Computed values

* Sr4P2Te in Fd-3m, cubic, CB electrons: r²SCAN with spin–orbit coupling thermopower S with 1e+18 carriers/cm³ at 900 K -558 μV K⁻¹, thermopower S with 1e+19 carriers/cm³ at 900 K -361 μV K⁻¹, thermopower S with 1e+20 carriers/cm³ at 900 K -179 μV K⁻¹, thermopower S with 1e+21 carriers/cm³ at 900 K -41 μV K⁻¹
* CaCu2Si2 in I4/mmm, tetragonal, hole-type charge carriers: r²SCAN with spin–orbit coupling (remark: The undoped crystal's own electrons and holes change the coefficient by 10 μV/K or more up to 10²¹ per cm³ at 300 K, up to 10²¹ at 600 K and up to 10²¹ at 900 K, and the second set's often at heavier doping and lower temperature too. Those values hang on the overlap, and on giving electrons and holes the same relaxation time. r2SCAN can close a real gap) thermopower S with 1e+18 carriers/cm³ at 900 K 4 μV K⁻¹, thermopower S with 1e+19 carriers/cm³ at 900 K 4 μV K⁻¹, thermopower S with 1e+20 carriers/cm³ at 900 K 4 μV K⁻¹, thermopower S with 1e+21 carriers/cm³ at 900 K 3 μV K⁻¹
* Sr2CaV2O8 in R-3m, rhombohedral, hole-type charge carriers: HSE06 with spin–orbit coupling thermopower S with 1e+18 carriers/cm³ at 900 K 843 μV K⁻¹, thermopower S with 1e+19 carriers/cm³ at 900 K 644 μV K⁻¹, thermopower S with 1e+20 carriers/cm³ at 900 K 446 μV K⁻¹, thermopower S with 1e+21 carriers/cm³ at 900 K 250 μV K⁻¹
* hexagonal yttrium sulfide fluoride, hole-type charge carriers: HSE06 with spin–orbit coupling thermopower S with 1e+18 carriers/cm³ at 900 K 688 μV K⁻¹, thermopower S with 1e+19 carriers/cm³ at 900 K 490 μV K⁻¹, thermopower S with 1e+20 carriers/cm³ at 900 K 296 μV K⁻¹, thermopower S with 1e+21 carriers/cm³ at 900 K 120 μV K⁻¹
* BiTa7O19 in P-6c2, hexagonal, CB electrons: r²SCAN with spin–orbit coupling (remark: The electrons are so heavy that they may hop rather than move in bands, which the calculation assumes) thermopower S with 1e+18 carriers/cm³ at 900 K -759 μV K⁻¹, thermopower S with 1e+19 carriers/cm³ at 900 K -561 μV K⁻¹, thermopower S with 1e+20 carriers/cm³ at 900 K -364 μV K⁻¹, thermopower S with 1e+21 carriers/cm³ at 900 K -177 μV K⁻¹
* palladium(II) nitrate (Pd(NO3)2) in P21/c, monoclinic, hole-type charge carriers: HSE06 with spin–orbit coupling thermopower S with 1e+18 carriers/cm³ at 900 K 809 μV K⁻¹, thermopower S with 1e+19 carriers/cm³ at 900 K 610 μV K⁻¹, thermopower S with 1e+20 carriers/cm³ at 900 K 412 μV K⁻¹, thermopower S with 1e+21 carriers/cm³ at 900 K 211 μV K⁻¹
* KSe3 in C2, monoclinic, hole-type charge carriers: r²SCAN with spin–orbit coupling (remark: The undoped crystal's own electrons and holes change the coefficient by 10 μV/K or more up to 10¹⁸ per cm³ at 600 K and up to 10¹⁹ at 900 K, and the second set's often at heavier doping and lower temperature too. Those values, of which some even have their sign reversed, hang on the gap, and on giving electrons and holes the same relaxation time. r2SCAN usually makes a gap too narrow. HSE06 gives these bands a gap of 1.12 eV) thermopower S with 1e+19 carriers/cm³ at 900 K 337 μV K⁻¹, thermopower S with 1e+20 carriers/cm³ at 900 K 252 μV K⁻¹, thermopower S with 1e+21 carriers/cm³ at 900 K 100 μV K⁻¹
* In2ThBr6 in C2/c, monoclinic, hole-type charge carriers: r²SCAN with spin–orbit coupling thermopower S with 1e+18 carriers/cm³ at 900 K 770 μV K⁻¹, thermopower S with 1e+19 carriers/cm³ at 900 K 571 μV K⁻¹, thermopower S with 1e+20 carriers/cm³ at 900 K 373 μV K⁻¹, thermopower S with 1e+21 carriers/cm³ at 900 K 175 μV K⁻¹